- Sc<sub>2</sub>La<sub>2</sub>Sb<sub>2</sub>P (space group I4/mmm): r²SCAN+rVV10 reflectance at 450 nm 35 %, reflectance at 550 nm 36 %, reflectance at 633 nm 33 %, reflectance at 650 nm 32 %
- Zn<sub>9</sub>Au<sub>6</sub>Ca<sub>2</sub> (space group P6/mmm): r2SCAN meta-GGA reflectance at 450 nm 66 %, reflectance at 550 nm 70 %, reflectance at 633 nm 77 %, reflectance at 650 nm 77 %
- AlCo<sub>4</sub>Hf (space group F-43m): r2SCAN meta-GGA reflectance at 450 nm 52 %, reflectance at 550 nm 52 %, reflectance at 633 nm 60 %, reflectance at 650 nm 61 %
- SnY<sub>4</sub>Te<sub>2</sub>Se (space group P2/m): r²SCAN+rVV10 reflectance at 450 nm 32 %, reflectance at 550 nm 32 %, reflectance at 633 nm 31 %, reflectance at 650 nm 31 %
- Y2GaSe (space group Cmcm): r2SCAN meta-GGA reflectance at 450 nm 33 %, reflectance at 550 nm 39 %, reflectance at 633 nm 42 %, reflectance at 650 nm 43 %
- La2IrGa10 (space group I4/mmm): r2SCAN meta-GGA reflectance at 450 nm 59 %, reflectance at 550 nm 61 %, reflectance at 633 nm 61 %, reflectance at 650 nm 61 %
- In<sub>3</sub>Pd<sub>3</sub>Mg<sub>2</sub> (space group P6<sub>3</sub>/mcm): r2SCAN meta-GGA reflectance at 450 nm 65 %, reflectance at 550 nm 69 %, reflectance at 633 nm 73 %, reflectance at 650 nm 73 %
- AlMn<sub>4</sub>Ta (space group F-43m): r2SCAN meta-GGA reflectance at 450 nm 58 %, reflectance at 550 nm 60 %, reflectance at 633 nm 62 %, reflectance at 650 nm 63 %
- BiSn<sub>3</sub>Pt<sub>12</sub> (space group P4/mmm): r2SCAN meta-GGA reflectance at 450 nm 62 %, reflectance at 550 nm 60 %, reflectance at 633 nm 62 %, reflectance at 650 nm 61 %
- Ga<sub>2</sub>InBaGe (space group Imm2): r2SCAN meta-GGA reflectance at 450 nm 62 %, reflectance at 550 nm 59 %, reflectance at 633 nm 59 %, reflectance at 650 nm 58 %
- RuMg<sub>6</sub>Te<sub>2</sub> (space group P-62m): r2SCAN meta-GGA reflectance at 450 nm 45 %, reflectance at 550 nm 46 %, reflectance at 633 nm 46 %, reflectance at 650 nm 45 %
- GaNi<sub>6</sub>Zr<sub>2</sub> (space group P-3m1): r2SCAN meta-GGA reflectance at 450 nm 55 %, reflectance at 550 nm 61 %, reflectance at 633 nm 61 %, reflectance at 650 nm 62 %
- Y<sub>8</sub>NSe<sub>4</sub>S<sub>3</sub> (space group R-3m): r2SCAN meta-GGA reflectance at 450 nm 19 %, reflectance at 550 nm 51 %, reflectance at 633 nm 61 %, reflectance at 650 nm 62 %
- Bi<sub>2</sub>PdNi (space group P-3m1): r2SCAN meta-GGA reflectance at 450 nm 61 %, reflectance at 550 nm 62 %, reflectance at 633 nm 63 %, reflectance at 650 nm 64 %
- Y2Ni3Ga4Al (space group P-4m2): r2SCAN meta-GGA reflectance at 450 nm 44 %, reflectance at 550 nm 49 %, reflectance at 633 nm 58 %, reflectance at 650 nm 60 %
- AlAu<sub>2</sub>Pd<sub>8</sub> (space group C2/m): r2SCAN meta-GGA reflectance at 450 nm 58 %, reflectance at 550 nm 63 %, reflectance at 633 nm 66 %, reflectance at 650 nm 66 %
- Ir<sub>4</sub>NbLa<sub>2</sub>Ge<sub>3</sub> (space group P-4m2): r2SCAN meta-GGA reflectance at 450 nm 47 %, reflectance at 550 nm 44 %, reflectance at 633 nm 43 %, reflectance at 650 nm 42 %
- Pb<sub>2</sub>LiBr<sub>6</sub> (space group Pnnm): r²SCAN+rVV10 reflectance at 450 nm 12 %, reflectance at 550 nm 12 %, reflectance at 633 nm 13 %, reflectance at 650 nm 13 %
- Cr<sub>2</sub>MoC (space group Cmcm): r2SCAN meta-GGA reflectance at 450 nm 58 %, reflectance at 550 nm 60 %, reflectance at 633 nm 62 %, reflectance at 650 nm 61 %
- SmAg2Ge2 (samarium silver germanide) (space group No. 139): r2SCAN meta-GGA reflectance at 450 nm 46 %, reflectance at 550 nm 46 %, reflectance at 633 nm 48 %, reflectance at 650 nm 49 %
- Zn<sub>3</sub>PdBa (space group Pm-3m): r2SCAN meta-GGA reflectance at 450 nm 55 %, reflectance at 550 nm 53 %, reflectance at 633 nm 43 %, reflectance at 650 nm 42 %
- GaCo<sub>4</sub>Sr<sub>2</sub>Si<sub>3</sub> (space group P4mm): r2SCAN meta-GGA reflectance at 450 nm 43 %, reflectance at 550 nm 40 %, reflectance at 633 nm 40 %, reflectance at 650 nm 42 %
- HoAsSe (space group Pnma): r2SCAN meta-GGA reflectance at 450 nm 33 %, reflectance at 550 nm 45 %, reflectance at 633 nm 49 %, reflectance at 650 nm 49 %
- ThZn4Ga3 (space group P4/mmm): r2SCAN meta-GGA reflectance at 450 nm 63 %, reflectance at 550 nm 57 %, reflectance at 633 nm 54 %, reflectance at 650 nm 53 %